Calculated properties

compound  space group  method  magnetic moment [μB/formula unit]
orthorhombic Mg4PdGa2  Cmmm, orthorhombic  DFT-r2SCAN  0.00
rhombohedral Y3RhPt8  R3m, rhombohedral  DFT-r2SCAN  0.00
W18CS35  P3m1  vdW-DF3-opt2  0.00
tetragonal LaTa4N4  I4/m, tetragonal  DFT-r2SCAN  0.00
RaPt  P63/mmc  DFT-r2SCAN  0.00
BaSiO3  Pnma  r²SCAN+rVV10  0.00
tetragonal CsGaTe2  I-4m2, tetragonal  r²SCAN+rVV10  0.00
orthorhombic MoReGa5Ge  Cmmm, orthorhombic  DFT-r2SCAN  0.00